{"formula": "Ba1 H6 Ni1", "sg": "No. 166", "xc": "r2SCAN", "ab-plane effective electron mass [m_e]": 0.50, "electron effective mass along the c axis [m_e]": 0.48}
{"formula": "Ba1 Mn1 O6 Te1", "sg": "No. 149", "xc": "r²SCAN+U", "ab-plane effective electron mass [m_e]": 12, "electron effective mass along the c axis [m_e]": 16}
{"formula": "Fr2 Mg1 Te2", "sg": "No. 72", "xc": "r²SCAN+rVV10", "electron effective mass along the c axis [m_e]": 0.22, "conduction-band effective mass along a [m_e]": 0.22, "me* along b [m_e]": 0.24}
{"formula": "Cr1 O8 Se2 Tl1", "sg": "No. 147", "xc": "r2SCAN", "ab-plane effective electron mass [m_e]": 3.0, "electron effective mass along the c axis [m_e]": 5.1}
{"formula": "Ba1 Cr1 O6 Sb1", "sg": "No. 149", "xc": "r²SCAN+U", "ab-plane effective electron mass [m_e]": 20, "electron effective mass along the c axis [m_e]": 13}
{"formula": "Bi2 I1 In1 S4", "sg": "No. 12", "xc": "r²SCAN+rVV10", "me* along b [m_e]": 0.21, "effective mass of electrons at an angle of 6° to the crystallographic a axis [m_e]": 0.44, "electron effective mass at 6° from the normal to the ab plane [m_e]": 0.77}
{"formula": "At4 Na3 Tl1", "sg": "No. 65", "xc": "r²SCAN+rVV10", "electron effective mass along the c axis [m_e]": 0.31, "me* along b [m_e]": 0.52, "conduction-band effective mass along a [m_e]": 0.61}
{"formula": "Bi1 Cu4 Fe1 Pb1 S6", "sg": "No. 26", "xc": "r2SCAN", "conduction-band effective mass along a [m_e]": 5.2, "electron effective mass along the c axis [m_e]": 5.5, "me* along b [m_e]": 11}
{"formula": "TlLaP2S6", "sg": "P21/c", "xc": "r²SCAN+rVV10", "effective mass of electrons at an angle of 13° to the crystallographic a axis [m_e]": 2.4, "me* along b [m_e]": 4.3, "electron effective mass at 13° from the normal to the ab plane [m_e]": 7.2}
{"formula": "Ba1 Cs1 Np2 O7", "sg": "No. 123", "xc": "r2SCAN", "ab-plane effective electron mass [m_e]": 2.0}
{"formula": "Cs3RbV2O7", "sg": "C2/m", "xc": "r2SCAN", "me* along b [m_e]": 8.8, "electron m* at 4° relative to [101] [m_e]": 9.0, "electron effective mass in a direction tilted 22 degrees from the c axis [m_e]": 11}
{"formula": "Cs1 Rb1 Sb2 Se4", "sg": "No. 5", "xc": "r²SCAN+rVV10", "electron effective mass at 2° from the normal to the ab plane [m_e]": 2.9, "effective electron mass m*e (⊥ to that direction) [m_e]": 0.47}
{"formula": "Br5 Cl2 Cs3 Mg2", "sg": "No. 139", "xc": "r²SCAN+rVV10", "ab-plane effective electron mass [m_e]": 0.35, "electron effective mass along the c axis [m_e]": 1.4}
{"formula": "Ir1 O4 Y1", "sg": "No. 14", "xc": "r2SCAN", "electron effective mass in a direction tilted 2 degrees from the c axis [m_e]": 1.1, "me* along b [m_e]": 5.4, "conduction-band effective mass 2° off the bc-plane normal [m_e]": 23}
{"formula": "Ag1 O8 V3", "sg": "No. 12", "xc": "r2SCAN", "me* along b [m_e]": 0.73, "conduction-band effective mass along a [m_e]": 1.4}
{"formula": "CuCoO3", "sg": "R-3", "xc": "r²SCAN+U", "ab-plane effective electron mass [m_e]": 5.4, "electron effective mass along the c axis [m_e]": 8.3}
{"formula": "C10H9NO", "sg": "P21", "xc": "r²SCAN+rVV10", "me* along b [m_e]": 1.5, "conduction-band effective mass along a [m_e]": 6.9}
{"formula": "Ag1 Ce1 Cl8 K2", "sg": "No. 2", "xc": "r²SCAN+rVV10", "effective mass of electrons in the [101] direction [m_e]": 20}
{"formula": "C19H16N4S", "sg": "P-1", "xc": "r²SCAN+rVV10", "effective mass of electrons at an angle of 6° to the crystallographic a axis [m_e]": 5.9, "electron effective mass at 11° from the normal to the ac plane [m_e]": 31, "electron effective mass in a direction tilted 17 degrees from the c axis [m_e]": 32}
{"formula": "O12 Rb2 W3 Zr1", "sg": "No. 166", "xc": "r2SCAN", "ab-plane effective electron mass [m_e]": 0.99}
{"formula": "Bi2 O1 S2", "sg": "No. 129", "xc": "r²SCAN+rVV10", "ab-plane effective electron mass [m_e]": 0.17, "electron effective mass along the c axis [m_e]": 23}
{"formula": "Mg14 Mn1 Ni1 O16", "sg": "No. 123", "xc": "r²SCAN+U", "electron effective mass along the c axis [m_e]": 48}
{"formula": "Cu1 Na1 Np1 Se3", "sg": "No. 63", "xc": "r2SCAN", "conduction-band effective mass along a [m_e]": 2.4, "electron effective mass along the c axis [m_e]": 6.5, "me* along b [m_e]": 46}
{"formula": "Rb2HfSeS2", "sg": "Cmcm", "xc": "r²SCAN+rVV10", "electron effective mass along the c axis [m_e]": 0.27, "conduction-band effective mass along a [m_e]": 2.1, "me* along b [m_e]": 7.6}
{"formula": "N4 Si1 Sn1 Zn2", "sg": "No. 31", "xc": "r2SCAN", "conduction-band effective mass along a [m_e]": 0.21, "electron effective mass along the c axis [m_e]": 0.22, "me* along b [m_e]": 0.27}
{"formula": "Mg1 Na1 O2 Rb1", "sg": "No. 15", "xc": "r2SCAN", "effective mass of electrons at an angle of 7° to the crystallographic a axis [m_e]": 0.35, "electron effective mass at 7° from the normal to the ab plane [m_e]": 0.38, "me* along b [m_e]": 0.40}
{"formula": "Hf1 Li2 Pb3 S6", "sg": "No. 12", "xc": "r2SCAN", "electron m* at 14° relative to [101] [m_e]": 0.59, "electron m* at 14° relative to [10−1] [m_e]": 0.85, "me* along b [m_e]": 1.4}
{"formula": "AgSO₄·H₂O", "sg": "No. 2", "xc": "r2SCAN", "effective mass of electrons at an angle of 28° to the crystallographic a axis [m_e]": 15, "electron effective mass at 29° from the normal to the ac plane [m_e]": 43, "me* at 44° from b [m_e]": 48}
{"formula": "Ca1 Pa1 S6 Sc2", "sg": "No. 146", "xc": "r2SCAN", "ab-plane effective electron mass [m_e]": 5.2, "electron effective mass along the c axis [m_e]": 5.7}
{"formula": "F6 K2 Te1", "sg": "No. 159", "xc": "r2SCAN", "ab-plane effective electron mass [m_e]": 1.9, "electron effective mass along the c axis [m_e]": 1.1}
{"formula": "Rh2O3(II)-type Fe₂O₃", "xc": "r²SCAN+U", "electron effective mass along the c axis [m_e]": 6.3, "me* along b [m_e]": 6.3, "conduction-band effective mass along a [m_e]": 6.6}